Computed values

r²SCAN+rVV10 shifted to the HSE06 gap gives Cr2Te2Se [R-3m] a calculated onset energy in excess of the band gap E_g of 0.81 eV, an energy at which direct absorption first reaches 10 per micrometre of 1.71 eV, an absorption coefficient at 589 nm from direct transitions of 24 per μm and an ideal solar conversion efficiency of a 0.5 micron thick PV cell without phonon-assisted absorption of 11.0 %.
r²SCAN gives Bi₂O₂(SeO₄) [#68] an average self-force constant of Bi of 149 N/m, an average self-force constant of Se of 859 N/m and an average self-force constant of O of 199 N/m.
r²SCAN predicts that Ta2Be17 [R-3m] has an occupation n_5d per Ta atom of 3.9 and a barycentre of the filled part of the Ta 5d band referenced to the Fermi energy of -2.62 eV.
r²SCAN shifted to the HSE06 gap predicts that RbK2PuO5 [Immm] has a long-wavelength refractive index of 1.91, a high-frequency dielectric constant of 3.65, an index of refraction n for 589 nm light of 1.99, an optical anisotropy Δn in the long-wavelength limit of 0.021, a birefringence (λ = 589 nm) of 0.050 and an Abbe number of 13.
r²SCAN predicts that Cs₃PO₄ [#62] has a V_zz at the P nucleus of -0.47 ×10²¹ V/m² and a η_Q(P) of 0.84.
PET-OMat-S (machine-learned potential) gives Ba₃Ga₂ [#15] a lowest zone-centre optic mode frequency (negative when imaginary) of 35.92 cm⁻¹.
r²SCAN gives Y₃Ag₄Sn₂Si₂ [#71] (remark: metallic, and in good metals electrons carry most of the heat) a ratio of bulk modulus to shear modulus of 2.13, a longitudinal elastic wave velocity (v_l) of 4.58 km/s, a transverse wave speed c_T of 2.46 km/s, a mean sound velocity v_m of 2.75 km/s, a Debye temp. of 295 K and a minimum lattice contribution to the thermal conductivity of 0.69 W/mK.
r²SCAN with HSE06 band edges gives Se on S's site in IrPS [P213] (in the growth that favours it most) a formation energy at the VBM for charge state 0 of 0.23 eV.